DFT results

At the r2SCAN+U level, ZnV<sub>7</sub>O<sub>17</sub> (#12) shows a unit cell volume of 1449 Å³, a number of atoms in the cell of 100 and a volume per atom of 14.49 Å³. According to r²SCAN, BaAuIn<sub>2</sub>Si (#107) has a unit cell volume (10 atoms) of 252.4 Å³ and a volume per atom of 25.24 Å³. At the LDA level, rhombohedral KNbO<sub>3</sub> shows a unit cell volume (hexagonal axes) of 185.5 Å³ and a number of atoms in the cell of 15. At the r2SCAN+rVV10 level, MgBe<sub>13</sub> (#226) shows a unit cell volume (Z = 8) of 1024 Å³ and a volume per atom of 9.140 Å³. At the r²SCAN level, Ca<sub>2</sub>Au<sub>3</sub>P (#25) shows a unit cell volume of 132.8 Å³ and a number of formula units Z of 1. According to r²SCAN, Li<sub>3</sub>Y<sub>3</sub>HfSe<sub>8</sub> (#166) has a unit cell volume (hexagonal axes) of 1090 Å³, a number of atoms in the cell of 45 and a volume per atom of 24.22 Å³. At the PET-OMAD-S (machine-learned potential) level, Ga4Al3N2As5 (Imm2) shows a unit cell volume of 526.9 Å³ and a number of atoms in the cell of 28. According to r²SCAN, IrBi2 (P-31m) has a unit cell volume of 234.4 Å³, a number of atoms in the cell of 9 and a volume per atom of 26.04 Å³. According to GFN1-xTB (tight binding), In<sub>4</sub>GaP<sub>3</sub>As<sub>2</sub> (#160) has a unit cell volume (hexagonal axes) of 778.5 Å³ and a number of formula units Z of 3. According to MACE-MPA-0 (machine-learned potential), Fe<sub>3</sub>RhNi<sub>8</sub> (#12) has a unit cell volume (24 atoms) of 276.8 Å³ and a volume per atom of 11.53 Å³. According to r²SCAN, Pd<sub>2</sub>Cu (#139) has a unit cell volume of 82.92 Å³, a number of atoms in the cell of 6 and a volume per atom of 13.82 Å³. According to r²SCAN, Zr<sub>3</sub>Au<sub>2</sub> (#139) has a unit cell volume of 206.2 Å³ and a number of atoms in the cell of 10. According to r²SCAN, Li<sub>2</sub>Al (#71) has a unit cell volume of 95.03 Å³ and a number of formula units Z of 2. At the r²SCAN level, Sc<sub>6</sub>Cu<sub>2</sub>Ga<sub>3</sub>Sn (#107) shows a unit cell volume (Z = 2) of 451.0 Å³. At the HSE06 level, Mg6SnO8 (Fm-3m) shows a unit cell volume (Z = 4) of 621.6 Å³. According to LDA, SnHg<sub>2</sub>Zn<sub>2</sub>Te<sub>5</sub> (#160) has a unit cell volume (hexagonal axes) of 978.8 Å³ and a number of atoms in the cell of 30.